* VRuIr$_2$ in P4/mmm, tetragonal: r²SCAN elastic constant (C11) 496 GPa, elastic constant (C12) 261 GPa, elastic constant (C13) 247 GPa, elastic constant (C33) 504 GPa, elastic constant (C44) 265 GPa, elastic constant (C66) 278 GPa
* CsLiCdP2O7 in Pmc21: r²SCAN elastic constant (C11) 77.1 GPa, elastic constant (C12) 39.2 GPa, elastic constant (C13) 40.4 GPa, elastic constant (C22) 80.8 GPa, elastic constant (C23) 29.3 GPa, elastic constant (C33) 76.3 GPa
* NbPt$_6$Sn in P4/mmm, tetragonal: r²SCAN elastic constant (C11) 333 GPa, elastic constant (C12) 190 GPa, elastic constant (C13) 185 GPa, elastic constant (C33) 314 GPa, elastic constant (C44) 57.4 GPa, elastic constant (C66) 99.4 GPa
* Zr2Rh5Sn in Pbam: r²SCAN elastic constant (C44) 117 GPa, elastic constant (C55) 120 GPa, elastic constant (C66) 73.3 GPa
* ZrCu$_6$Al$_6$ in Immm, orthorhombic: r²SCAN elastic constant (C44) 75.7 GPa, elastic constant (C55) 91.5 GPa, elastic constant (C66) 83.7 GPa
* Sr3Cu2Si4 in C2/m: r²SCAN elastic constant (C44) 49.0 GPa, elastic constant (C55) 50.6 GPa, elastic constant (C66) 45.8 GPa, elastic constant (C15) -6.6 GPa, elastic constant (C25) -8.7 GPa, elastic constant (C35) -14.4 GPa
* Hf$_3$Pd$_4$P$_3$ in Pnma, orthorhombic: r²SCAN elastic constant (C11) 260 GPa, elastic constant (C12) 156 GPa, elastic constant (C13) 119 GPa, elastic constant (C22) 266 GPa, elastic constant (C23) 153 GPa, elastic constant (C33) 279 GPa
* LaNi$_3$Cu$_2$ in Cmmm, orthorhombic: r²SCAN elastic constant (C11) 182 GPa, elastic constant (C12) 104 GPa, elastic constant (C13) 82.9 GPa, elastic constant (C22) 202 GPa, elastic constant (C23) 92.9 GPa, elastic constant (C33) 245 GPa